DFT results

We ran the Bethe-Salpeter equation for an X-ray absorption spectrum (on r²SCAN's bands) on β-V<sub>2</sub>O<sub>5</sub> (element: O, site: O4) and found that its Bethe–Salpeter O 1s photoabsorption cross section at the lowest-energy peak is 4.54 Mb.
We ran r²SCAN+rVV10 on monoclinic CaGa<sub>4</sub>O<sub>7</sub>(20-1) deposited on cubic Mg<sub>2</sub>Ge(111) and found that its shortest nearest-neighbor distance across the interface is 1.97 angstrom.
We ran SevenNet-0 (machine-learned potential) on TaVCN in R-3m and found that its lowest zone-centre optic mode frequency (negative when imaginary) is 44.08 cm⁻¹.
When La<sub>2</sub>Rh<sub>2</sub>Sn in P4/mbm, no. 127 is calculated with DFT-r2SCAN, the lanthanum 5d occupation number per atom is 2.1, the barycentre of the filled part of the La 5d band referenced to the Fermi energy is -2.42 eV, the lanthanum 4f occupation number per atom is 0.2, the barycentre of the filled part of the La 4f band referenced to the Fermi energy is -1.68 eV, the rhodium 4d occupation number per atom is 8.4 and the barycentre of the filled part of the Rh 4d band referenced to the Fermi energy is -2.16 eV.
We ran r²SCANh on CsMnGaF<sub>7</sub> in C2, no. 5 and found that its V/N is 14.8 Å3/atom.
When La<sub>4</sub>Gd<sub>12</sub>Al<sub>16</sub>O<sub>47</sub> in Pm, no. 6 is calculated with DFT-r2SCAN (remark: the magnetic order is undecided), the maximum on-site magnetic moment is 6.87 μ_B.
We ran DFT-r2SCAN on Ag<sub>2</sub>Au<sub>8</sub>Si in Imm2, no. 44 and found that its L* is 87, its a* coordinate in CIELAB color space is 0.00, its b* (CIELAB color) is 13 and its chroma in the CIE L*a*b* colour space is 13.
When Hf<sub>2</sub>AuC in R-3m, no. 166 is calculated with DFT-r2SCAN, the L* is 75, the a* coordinate in CIELAB color space is 7, the b* (CIELAB color) is 13 and the chroma in the CIE L*a*b* colour space is 15.
When Fe3N2 in I4/mmm (spins alternating (100) planes) is calculated with DFT-HSE06, the net magnetization is 0.00 μB per atom.
We ran DFT-r2SCAN on LuZnSn<sub>2</sub> in P4/nmm, no. 129 and found that its plasma frequency ω<sub>p</sub> is 5.6 eV, its rms Fermi velocity is 0.85 ×10⁶ m/s, its total density of states at E<sub>F</sub> (spin up + spin down) is 0.36 per eV per atom, its electron–phonon coupling constant λ is 0.66, its transport EPC parameter is 0.68 and its energy below which phonons contribute 50% of the transport coupling constant λ<sub>tr</sub> is 8.1 meV.
When ordered Rb<sub>0.5</sub>Na<sub>0.5</sub>TaO<sub>3</sub> in P4/mmm, no. 123 is calculated with DFT-r2SCAN, the electron effective mass m<sub>n</sub>* (density of states) is 1.9 m_e, the electron effective density of states (Nc) at 300 K is 6.3e+19 cm^-3, the splitting between the lowest and second-lowest conduction bands is 0.00 eV, the hole mass is 2.1 m_e, the hole density-of-states effective mass is 8.5 m_e and the effective DOS N<sub>v</sub> (T = 300 K) is 6.2e+20 cm^-3.
We ran DFT-r2SCAN on Ti4NbMn5 in P4/mmm and found that its minimum titanium–manganese bond distance d<sub>min</sub> is 2.58 angstrom and its minimum niobium–manganese bond distance d<sub>min</sub> is 2.63 angstrom.
When Sr<sub>8</sub>Rh<sub>2</sub>Pd in P-1, no. 2 is calculated with DFT-r2SCAN, the mean atoms-in-molecules (AIM) charge on Sr is 0.88 e, the mean atoms-in-molecules (AIM) charge on Rh is -2.36 e and the mean atoms-in-molecules (AIM) charge on Pd is -2.35 e.
We ran DFT-r2SCAN on the (001) surface of Sr2CuMnO3S in P4/nmm (ending in O over Sr) and found that its local moment on the manganese atoms nearest the surface is 3.20 μ_B.
We ran r²SCAN+rVV10 on ordered Ba<sub>0.25</sub>Sr<sub>0.75</sub>Te in Pm-3m, no. 221 (at T = 300 K) and found that its median free path of the heat carriers is 32 nm, its median speed of heat-carrying phonons is 1.7 km s⁻¹ and its median lifetime of the phonons responsible for heat conduction is 15 ps.
When NbV2Co9 in P4/mmm is calculated with DFT-r2SCAN, the V<sub>zz</sub> at the Nb nucleus is -0.05 ×10²¹ V/m², the Nb quadrupolar asymmetry parameter η<sub>Q</sub> is 0.00, the Nb quadrupolar coupling magnitude is 0.410 MHz, the highest Nb NQR frequency is 0.068 MHz, the V<sub>zz</sub> at the V nucleus is 0.20 ×10²¹ V/m² and the V quadrupolar asymmetry parameter η<sub>Q</sub> is 0.00.
When Sr3GaP3 in Cmce is calculated with r²SCAN+rVV10, the band-gap shift per unit pressure is -23.8 meV/GPa, the theoretical slope of E<sub>g</sub> versus the natural logarithm of volume is 1.26 eV, the theoretical V(∂E<sub>g</sub>^dir/∂V) is 1.26 eV and the hydrostatic bulk modulus is 53.1 GPa.
We ran DFT-r2SCAN on La<sub>9</sub>In<sub>2</sub>Sn in P4/mmm, no. 123 and found that its indium 5p occupation number per atom is 2.2, its barycentre of the filled part of the In 5p band referenced to the Fermi energy is -1.15 eV, its tin 5s occupation number per atom is 1.3, its barycentre of the filled part of the Sn 5s band referenced to the Fermi energy is -7.09 eV, its tin 5p occupation number per atom is 2.8 and its barycentre of the filled part of the Sn 5p band referenced to the Fermi energy is -1.87 eV.
When F at the S position (F<sub>S</sub>) in stibnite (Sb<sub>2</sub>S<sub>3</sub>) (Wyckoff 4c, x = 0.38, y = 0.25, z = 0.56, in the chemical potential limit that most favors the defect) is calculated with r²SCAN+rVV10 with HSE06 band edges (remark: further charges may be stable), the energy of formation for net charge +1 with the electron chemical potential at the VBM is -0.56 eV, the energy of formation for net charge 0 with the electron chemical potential at the VBM is 0.84 eV and the energy of formation for net charge -1 with the electron chemical potential at the VBM is 2.11 eV.
When holes in CdS in R3m is calculated with r²SCAN+SOC, the max. power factor/τ (T = 300 K) is 12 ×10¹⁰ W/(m K² s), the max. power factor/τ (T = 600 K) is 30 ×10¹⁰ W/(m K² s) and the max. power factor/τ (T = 900 K) is 52 ×10¹⁰ W/(m K² s).
We ran DFT-r2SCAN on Sr<sub>2</sub>Ni<sub>3</sub>CuGe<sub>2</sub> in P3m1, no. 156 and found that its absorption cross section per unit volume of a small sphere in water from 400 to 700 nm is 29 μm²/μm³ and its absorption cross section per unit volume of a small sphere in water from 700 to 1350 nm is 6.2 μm²/μm³.
When CrV2S6 in P2/c is calculated with DFT-HSE06, the theoretical lowest direct bandgap is 0.76 eV.
We ran MACE-MPA-0 (machine-learned potential) on a neutral Ir vacancy (next to 6 La and 1 Rh) in La6RuIr2Rh in R3 (30-atom cell, from the pure elements) and found that its formation energy E<sub>f</sub> is 1.41 eV.
We ran GAM on Ca<sub>4</sub>BiTe<sub>2</sub>Br in I4/mmm, no. 139 (remark: doubtful) and found that its reciprocal of the direction-averaged inverse hole effective mass is 0.426 m_e.